Simulation summary

GFN1-xTB (tight binding) gives RuCo₂NiSi₈ (No. 12) a cell volume V of 349.5 Å³ and a number of formula units Z of 2. PBEsol predicts that TaMo5Pt2 (P-4m2) has a unit cell volume of 124.1 Å³, a number of formula units Z of 1 and a volume per atom of 15.52 Å³. rev-vdW-DF2 predicts that PdCuZn₂ (No. 123) has a unit cell volume of 54.82 Å³ and a number of atoms in the cell of 4. PBEsol gives SrAl₂H₂ (No. 164) a unit cell volume of 79.84 Å³, a number of atoms in the cell of 5 and a volume per atom of 15.97 Å³. PET-OMat-S (machine-learned potential) gives MnNi₂As (No. 123) a unit cell volume of 48.31 Å³, a number of formula units Z of 1 and a volume per atom of 12.08 Å³. r2SCAN+D3(BJ) gives SiF₄ (No. 15) a volume of the conventional unit cell of 271.4 Å³ and a number of formula units Z of 4. vdW-DF2 predicts that HfZrS₂Se₂ (No. 10) has a conventional cell volume of 159.0 Å³ and a number of formula units Z of 1. r2SCAN+D4 gives GdIn3 (Pm-3m) a conventional cell volume (4 atoms) of 98.16 Å³. SCAN predicts that Al₂PAs (No. 160) has a volume of the conventional unit cell (hexagonal axes) of 259.5 Å³ and a number of formula units Z of 3. r2SCAN gives Mn₂Ga₆P (No. 113) a unit cell volume of 623.2 Å³ and a number of formula units Z of 4. r2SCAN predicts that Fe4Co3Ge (Im-3m) has a unit cell volume (16 atoms) of 189.3 Å³. r2SCAN predicts that PuRh₃ (No. 221) has a volume of the unit cell (Z = 1) of 62.55 Å³ and a volume per atom of 15.64 Å³. rev-vdW-DF2 predicts that TbPO₄ (No. 141) has a unit cell volume of 291.8 Å³, a number of formula units Z of 4 and a volume per atom of 12.16 Å³. r2SCAN+rVV10 gives ZnAl₃Sb₄ (No. 215) a unit cell volume (8 atoms) of 230.1 Å³. r2SCAN+rVV10 gives C₁₃H₁₇ClN₄O₃ (No. 2) a unit cell volume of 668.0 Å³, a number of formula units Z of 2 and a volume per atom of 8.790 Å³. PET-OMAD-S (machine-learned potential) predicts that Hf₃Nb₂Al₃ (No. 193) has a cell volume (16 atoms) of 295.3 Å³. CHGNet 0.3.0 (machine-learned potential) gives rock-salt ZrN (Fm-3m) a volume of the conventional unit cell (8 atoms) of 98.28 Å³ and a volume per atom of 12.28 Å³. r2SCAN+U+rVV10 gives Pm2MnCl8 (C2/m) a unit cell volume (Z = 2) of 555.3 Å³. HSE06 gives Ta₃Sn (No. 63) a unit cell volume (16 atoms) of 299.2 Å³. LDA gives chalcopyrite CdSiAs2 (I-42d) a cell volume V of 371.5 Å³ and a number of formula units Z of 4. HSE06 gives HgBeSe₂ (No. 122) a volume of the unit cell of 356.3 Å³, a number of formula units Z of 4 and a volume per atom of 22.27 Å³. r2SCAN+U gives CaCu₃MnTc₃O₁₂ (No. 148) a unit cell volume (hexagonal axes, Z = 3) of 616.2 Å³ and a volume per atom of 10.27 Å³. r2SCAN+rVV10 predicts that Pb₂InTe₂I (No. 63) has a volume of the conventional unit cell of 831.6 Å³ and a number of atoms in the cell of 24. rev-vdW-DF2 predicts that hcp Tc has a cell volume V (2 atoms) of 28.52 Å³.